r²SCAN+rVV10 run on glassy As₄₃Sb₁₈Se₃₉ (remark: a learned potential made the glass; this method failed its lab check; its conductivities tend to be low) finished: Allen-Feldman thermal conductivity at 600 K = 0.159 W/m-K
r²SCAN+rVV10 run on glassy 58.7Ta₂O₅·41.3HfO₂ (remark: a learned potential made the glass; this method failed its lab check; its conductivities tend to be low) finished: Allen-Feldman thermal conductivity at 100 K = 0.369 W/m-K, Allen-Feldman thermal conductivity at 150 K = 0.498 W/m-K, Allen-Feldman thermal conductivity at 200 K = 0.593 W/m-K, Allen-Feldman thermal conductivity at 250 K = 0.665 W/m-K, Allen-Feldman thermal conductivity at 400 K = 0.788 W/m-K, Allen-Feldman thermal conductivity at 500 K = 0.829 W/m-K
r²SCAN+rVV10 run on glassy In₂₀Ge₅₀Te₃₀ (remark: a learned potential made the glass; this method failed its lab check; its conductivities tend to be low) finished: Allen-Feldman thermal conductivity at 600 K = 0.204 W/m-K
r²SCAN+rVV10 run on glassy 65.2HfO₂·8.7Al₂O₃·17.4ZrO₂·8.7BaO (remark: a learned potential made the glass; this method failed its lab check; its conductivities tend to be low) finished: Allen-Feldman thermal conductivity at 600 K = 0.918 W/m-K
r²SCAN+rVV10 run on glassy Ge₁₆Si₄₄Te₁₄Se₂₆ (remark: a learned potential made the glass; this method failed its lab check; its conductivities tend to be low) finished: Allen-Feldman thermal conductivity at 600 K = 0.209 W/m-K
r²SCAN+rVV10 run on glassy Sb₄₂Se₅₈ (remark: a learned potential made the glass; this method failed its lab check; its conductivities tend to be low) finished: Allen-Feldman thermal conductivity at 100 K = 0.160 W/m-K, Allen-Feldman thermal conductivity at 150 K = 0.171 W/m-K, Allen-Feldman thermal conductivity at 200 K = 0.176 W/m-K, Allen-Feldman thermal conductivity at 250 K = 0.178 W/m-K, Allen-Feldman thermal conductivity at 400 K = 0.181 W/m-K, Allen-Feldman thermal conductivity at 500 K = 0.182 W/m-K
r²SCAN+rVV10 run on glassy 61HfO₂·39TiO₂ (remark: a learned potential made the glass; this method failed its lab check; its conductivities tend to be low) finished: Allen-Feldman thermal conductivity at 600 K = 1.07 W/m-K
r²SCAN+rVV10 run on glassy Si₄₄Se₅₆ (remark: a learned potential made the glass; this method failed its lab check; its conductivities tend to be low) finished: Allen-Feldman thermal conductivity at 600 K = 0.193 W/m-K